| Compound | Space group | Functional | Cell volume [Å³] | Number of atoms in the cell |
|---|---|---|---|---|
| Zr2NTe | Pmm2 | LDA | 69.90 | 4 |